DFT results

Crystal; Symmetry; System; Method; Result
ordered InSe0.75S0.25; -; gallium replacing indium (site 1 of 4) in a sheet, dopant: Ga, 12.5%; DFT (PBEsol); E_vac − E_VBM 6.08 eV
Zr3Ni2PdZn3; P-62m; -; r2SCAN meta-GGA; "small-sphere absorption in water over the 400–700 nm range 13 μm²/μm³; small-sphere absorption in water over the 700–1350 nm range 6.4 μm²/μm³"
Hf2AsSe2; R-3m; -; r2SCAN+rVV10; "relaxation strain of the exfoliated layer 0.0 %; repeat distance per layer in the bulk 9.32 angstrom; nearest atom-pair distance across the interlayer gap 3.74 angstrom"
Li2CuHgCl6; P1; -; r2SCAN meta-GGA; "electron effective mass m_e* at 11° to [10−1] 7.1 mₑ; effective electron mass at 18° to the a direction 30 mₑ"
Bi2O(PO4); C2/c; -; r2SCAN meta-GGA; theoretical E_gap 1.93 eV
LaMg16Al12; I-43m; -; r2SCAN meta-GGA; volume 20.1 A^3/atom
CoSi2 in contact with Si (100), with Sb segregation; -; -; r2SCAN meta-GGA; energy per unit interface area 1.28 J/m2
cubic TiC (100)/cubic Ar (111) junction; -; -; r2SCAN+rVV10; "minimum distance across the interface d_min 3.29 angstrom; interface dipole potential 0.48 eV"